Experimental results

- ZnS (wurtzite, P63mc, Z = 2, 298 K): conventional cell volume (measured) 78.83 Å³, or 19.71 Å³ per atom